PBE0 run on SrCuHf7O16 (P1) finished: volume of the conventional unit cell = 311.5 Å³, number of atoms in the cell = 25